First-principles data

At the HSE level, tetragonal YScAl₂N₄ [I4̄m2] shows a lattice parameter along the a axis of 4.545 Å, a cell parameter along the c axis of 8.426 Å, a D_calc of 4.653 g/cm³ and an average nearest-neighbour interatomic distance of 2.030 Å.